DFT results

Q: What does r2SCAN with HSE06 band edges give for Al substituting for Ti (Al_Ti) in monoclinic Ga4TiO8 (space group C2/m, #12) (remark: further charges may be stable)?
A: The zero phonon line (electron capture at charge 0) is 2.89 eV, the relaxation energy (electron capture at charge 0) is 1.16 eV, the mean phonon energy (electron capture at charge 0) is 59 meV, the lower bound on the Huang Rhys factor (electron capture at charge 0) is 19.7, the classical barrier to nonradiative capture (electron capture at charge 0) is 0.65 eV and the emission peak if radiative (electron capture at charge 0) is 1.73 eV.

Q: What does HSE06 give for a native N interstitial (N_i) in monoclinic Zr3O3N2 (space group Cm, #8) (remark: further charges may be stable)?
A: The transition level above valence band (+3/+1) is 1.34 eV, the transition level below conduction band (+3/+1) is 2.54 eV, the transition level above valence band (+1/0) is 1.41 eV, the transition level below conduction band (+1/0) is 2.47 eV, the transition level above valence band (0/-1) is 1.84 eV and the transition level below conduction band (0/-1) is 2.04 eV.

Task: estimate the r²SCAN result for double perovskite Ba2YbRuO6.
Answer: electrons per atom (filled shells, Ba 5p) 5.9, band centre from the valence band top (filled shells, Ba 5p) -11.27 eV, electrons per atom (filled shells, Yb 5d) 1.4, band centre from the valence band top (filled shells, Yb 5d) -3.42 eV, electrons per atom (filled shells, Yb 4f) 13 and band centre from the valence band top (filled shells, Yb 4f) -1.65 eV

Task: estimate the r2SCAN+rVV10 result for a (001) slab of orthorhombic SrAu2SiSe4 (space group I222, #23) (terminated by 2 Se, with SrAu2Si beneath).
Answer: outer atoms move out from slab middle (Se) -0.01 Å

Task: estimate the r²SCAN result for CaGa2GeN4 (space group I-42m).
Answer: density 5.12 g/cm³, energy above competing phases 116 meV/atom and cohesive energy 4.44 eV/atom

Task: estimate the r²SCAN result for monoclinic HfFe3Zn9 (space group C2/m, #12).
Answer: nearest neighbours (Fe–Zn) 2.47 Å, nearest neighbours (Zn–Zn) 2.49 Å and nearest neighbours (Hf–Zn) 2.91 Å

Q: What does r²SCAN give for monoclinic Ba2PtSi (space group P2_1/m, #11) (remark: elastically unstable)?
A: The density is 6.60 g/cm³.

Q: What does LDA give for CoNiAgIr (space group Pmm2)?
A: The net magnetic moment is 0.63 μB per atom.